Simulation summary

We ran r2SCAN+rVV10 on AgCd2AlSe4 (I-42m, No. 121) and found that its energy above hull is 0.0 meV/atom, its cohesive energy is 3.27 eV/atom and its density is 5.33 g/cm³.
When CsPu(SO4)2 (P-1) is calculated with DFT (r2SCAN), the energy above hull is 0.0 meV/atom, the cohesive energy is 4.87 eV/atom, the density is 4.55 g/cm³ and the formation energy with spin-orbit coupling is -2.146 eV/atom.
When Li2CaPbF8 (I-4, No. 82) is calculated with DFT (r2SCAN), the energy above hull is 5 meV/atom, the cohesive energy is 4.29 eV/atom, the density is 4.88 g/cm³ and the formation energy with spin-orbit coupling is -3.007 eV/atom.
When LaTiO3 (R-3c, No. 167) is calculated with r2SCAN+U, the energy above hull is 11 meV/atom and the density is 6.22 g/cm³.
We ran r2SCAN+rVV10 on KOH·4H2O (P21/c, No. 14) and found that its energy above hull is 0.0 meV/atom, its cohesive energy is 3.60 eV/atom and its density is 1.62 g/cm³.
We ran DFT (r2SCAN) on BaLa2O4 (Cmcm, No. 63) and found that its energy above hull is 40 meV/atom, its cohesive energy is 6.43 eV/atom and its density is 6.18 g/cm³.
We ran r2SCAN+U+rVV10 on Cs3VBr6 (R-3c, No. 167) and found that its energy above hull is 40 meV/atom and its density is 3.84 g/cm³.
We ran r2SCAN+rVV10 on K2PdBr2Cl2 (Pmm2) and found that its energy above hull is 1 meV/atom, its cohesive energy is 3.19 eV/atom and its density is 3.26 g/cm³.
When MgTaNiIr (F-43m, No. 216) is calculated with DFT (r2SCAN), the energy above hull is 39 meV/atom, the cohesive energy is 5.80 eV/atom, the density is 12.81 g/cm³ and the formation energy with spin-orbit coupling is -0.441 eV/atom.
We ran DFT (r2SCAN) on Np3S5 (Pnma) and found that its energy above hull is 0.0 meV/atom, its cohesive energy is 5.59 eV/atom, its density is 8.06 g/cm³ and its formation energy with spin-orbit coupling is -2.064 eV/atom.
We ran DFT (r2SCAN) on NaPTeO5 (P-1, No. 2) and found that its energy above hull is 0.0 meV/atom, its cohesive energy is 4.55 eV/atom, its density is 4.09 g/cm³ and its formation energy with spin-orbit coupling is -1.928 eV/atom.
We ran r2SCAN+rVV10 on FeAt2 (Ibam, No. 72) and found that its energy above hull is 0.0 meV/atom, its density is 6.91 g/cm³ and its formation energy with spin-orbit coupling is -0.023 eV/atom.
We ran DFT (r2SCAN) on SrMgF4 (P21/c, No. 14) and found that its energy above hull is 24 meV/atom, its cohesive energy is 5.18 eV/atom and its density is 3.87 g/cm³. When SrMgF4 (Cmcm) is measured, the density is 3.9 g/cm³ (X-ray density, X-ray powder diffraction).
When KNaBa2I6 (R3, No. 146) is calculated with r2SCAN+rVV10, the energy above hull is 75 meV/atom, the cohesive energy is 3.34 eV/atom, the density is 3.84 g/cm³ and the formation energy with spin-orbit coupling is -1.799 eV/atom.
We ran DFT (r2SCAN) on CsRb2F3 (Immm) and found that its energy above hull is 8 meV/atom, its cohesive energy is 3.66 eV/atom and its density is 4.16 g/cm³.
We ran DFT (r2SCAN) on SrHfF6 (Cmme) and found that its energy above hull is 0.0 meV/atom, its cohesive energy is 5.86 eV/atom, its density is 5.79 g/cm³ and its formation energy with spin-orbit coupling is -4.181 eV/atom.